formula; space group; method; result
Sn3PtY; Cmmm; r2SCAN; total DOS at the Fermi energy calculated with SOC 0.27 per eV per atom
PtLa2; C2/m; r2SCAN; "total DOS at the Fermi energy calculated with SOC 0.86 per eV per atom; E_coh (SOC) 5.14 eV/atom"